SbSeCl (P2₁/m)
functional: PET-OMat-S+D3(BJ) (machine-learned potential)
unit cell volume: 168.9 Å³
number of atoms in the cell: 6

LaRhPb₃ (I4mm)
functional: WC
unit cell volume: 270.1 Å³
number of atoms in the cell: 10

YAgSnSe₃ (Cmcm)
functional: r2SCAN
cell volume V (Z = 4): 598.3 Å³

W₄S₅Se₃ (P3m1)
functional: GFN1-xTB (tight binding)
conventional cell volume: 211.6 Å³
number of formula units Z: 1
volume per atom: 17.63 Å³